cubic Sr2RuH6 (#225) (under biaxial strain of +3% in the (001) plane) was studied in r2SCAN+D3(BJ)-ATM, where its lowest optical phonon at the zone centre (negative if imaginary) equals 124.3 cm⁻¹, its mean electronic relative permittivity equals 3.959, its long-wavelength refractive index (mean over directions) equals 1.990 and its birefringence (extraordinary less ordinary index) equals -0.011.
Li on Ca's site in SrCa3Te4 (Cmmm) (site 4f at 0.25 0.25 0.5, in the growth that favours it most) was studied in r2SCAN+rVV10 with HSE06 band edges (remark: further charges may be stable), where its formation energy with Fermi level at valence band top (charge +1) equals 1.58 eV, its formation energy with Fermi level at valence band top (charge 0) equals 1.14 eV and its formation energy with Fermi level at valence band top (charge -1) equals 1.21 eV.
Within r2SCAN, tetragonal CaNiCuP2 (#119) is found to have a mean Bader basin volume (Ca) of 12.2 Å³, a mean Bader basin volume (Ni) of 12.6 Å³, a mean Bader basin volume (Cu) of 12.0 Å³ and a mean Bader basin volume (P) of 18.2 Å³.
Within r2SCAN + spin-orbit coupling, electrons in Er2Si2O7 (C2/m) is found to have a Seebeck coefficient at 300 K (doping 1e+18 per cm³) of -405 μV/K, a Seebeck coefficient at 300 K (doping 1e+19 per cm³) of -215 μV/K and a Seebeck coefficient at 300 K (doping 1e+20 per cm³) of -69 μV/K.
LaPS4 (I41/acd) (at 600 K) was studied in r2SCAN+rVV10, where its lattice thermal conductivity equals 1.2 W/(m K), its isotopically pure lattice thermal conductivity equals 1.2 W/(m K), its lattice thermal conductivity in 100 nm grains equals 0.89 W/(m K), its lattice thermal diffusivity equals 0.76 mm²/s, its isochoric heat capacity equals 1.61 MJ/(m³ K) and its heat capacity weighted anharmonic linewidth percent of frequency equals 4.2.
Within r2SCAN, Mg2MnNbN4 (P2/m) is found to have a volume of 10.1 Å³/atom.
monoclinic Ti8O15 (#12) was studied in r2SCAN, where its elongation of the equilibrium shape equals 1.18, its flatness of the equilibrium shape equals 1.03, its share of the equilibrium shape on its main form of face equals 40 %, its mean surface energy of the equilibrium shape equals 0.82 J/m², its formation energy of a 5 nm particle equals -3.213 eV per atom and its sphericity of the equilibrium shape equals 0.88.
C16H6S6 (C2/c) (at 6 GPa) was studied in LDA, where its hole mass (harmonic mean over directions) equals 0.840 m_e.
Within r2SCAN, the (101) surface of tetragonal Fe3Co4Si (#139) is found to have a surface energy of 2.75 J/m2.
the hexagonal PbI2(0001) [4H polytype]/rhombohedral MoS2(0001) interface was studied in r2SCAN+rVV10, where its work of separation equals 0.207 J/m², its shortest distance across equals 3.67 Å and its interface dipole equals -0.0693 eV.
tetragonal Ti2CoCu (#123) was studied in r2SCAN, where its electrons per atom (filled shells, Ti 3d) equals 3.0, its band centre from the Fermi level (filled shells, Ti 3d) equals -2.02 eV, its electrons per atom (filled shells, Co 3d) equals 7.7, its band centre from the Fermi level (filled shells, Co 3d) equals -2.68 eV, its electrons per atom (filled shells, Cu 3d) equals 9.6 and its band centre from the Fermi level (filled shells, Cu 3d) equals -3.66 eV.
Within r2SCAN+rVV10, amorphous Sb17Se73S10 is found to have a density of 4.470 g/cm³, a Young's modulus of 14.370 GPa and a mean bond length of 2.489 Å.
Tl3U2NpTe6 (C2/m) was studied in r2SCAN+rVV10 shifted to the HSE06 gap, where its calculated onset above band gap equals 0.12 eV, its onset of direct absorption at 10 per μm equals 1.14 eV, its direct absorption at 589 nm equals 10 per μm and its efficiency of an ideal solar cell 0.5 μm thick by direct absorption equals 28.5 %.
tetragonal PtS (#131) was studied in r2SCAN, where its lattice thermal conductivity along a at 300 K by the Boltzmann equation in r2SCAN equals 75.92 W/(m K), its lattice thermal conductivity along b at 300 K by the Boltzmann equation in r2SCAN equals 75.92 W/(m K), its lattice thermal conductivity along c at 300 K by the Boltzmann equation in r2SCAN equals 73.60 W/(m K), its free path beyond which half of the heat is carried at 300 K by the Boltzmann equation in r2SCAN equals 189.4 nm, its mean lattice thermal conductivity with one isotope of each element at 300 K by the Boltzmann equation in r2SCAN equals 78.88 W/(m K) and its share of the heat-carrying phonons' scattering that is by four-phonon collisions at 300 K by the Boltzmann equation in r2SCAN equals 9.1 %.
When CdS (F-43m) is measured, the band gap is 2.4 eV (sphalerite). cubic CdS (#216) was studied in B3LYP, where its calculated least direct gap equals 2.20 eV.
Ca3AsCl3 (Pm-3m) was studied in r2SCAN and r2SCAN+rVV10, where its highest polar longitudinal frequency equals 304 cm-1.